Simulation summary

r2SCAN predicts that Sc$_2$HfZrN$_4$ (P2/m) has a CIELAB lightness of 84, an a* of 6, a b* of 88 and a CIELAB chroma C* of 89. HSE06 gives a (010)-oriented surface of Ga$_4$NP$_2$As (Cm) (5.6 Å thick film) a VBM depth below vacuum of 5.80 eV. r2SCAN predicts that crystalline HfTaC2 on amorphous ZrO2 with 4.5 O/nm² between them (remark: a learned potential made the glass; this method failed its lab check) has a gate electrode EWF of 3.453 eV. r2SCAN predicts that Y$_2$PtSi$_3$ (Fmmm) has a ΔH$_f$ of -1.09 eV/atom. BSE on r2SCAN gives phosphorus(III) fluoride (PF$_3$) (P2$_1$3) a P K-edge linear dichroism of 0.00 Mb and a redshift of the first phosphorus K-edge peak from the conduction band onset by the Bethe-Salpeter equation of 6.9 eV. HSE06+SOC gives holes in FeRuP4 (P2/m) a S at carrier concentration 1e+18 cm⁻³ and T = 300 K of 477 μV K⁻¹, a S at carrier concentration 1e+19 cm⁻³ and T = 300 K of 287 μV K⁻¹, a S at carrier concentration 1e+20 cm⁻³ and T = 300 K of 134 μV K⁻¹ and a S at carrier concentration 1e+21 cm⁻³ and T = 300 K of 55 μV K⁻¹. r2SCAN+SOC gives mobile holes (h⁺) in Sr$_5$P$_4$ (Cmce) (remark: The undoped crystal's own electrons and holes change the coefficient by 10 μV/K or more up to 10¹⁸ per cm³ at 900 K, and the second set's often at heavier doping and lower temperature too. Those values hang on the gap, and on giving electrons and holes the same relaxation time. r2SCAN usually makes a gap too narrow. HSE06 gives these bands a gap of 1.49 eV) a (PF/τ)_max (300 K) of 6.8 ×10¹⁰ W/(m K² s), a (PF/τ)_max (600 K) of 13 ×10¹⁰ W/(m K² s) and a (PF/τ)_max (900 K) of 17 ×10¹⁰ W/(m K² s). PBE0 predicts that Ti$_3$SnO$_8$ (Cmmm) has a net spin moment of 0.00 μB/atom.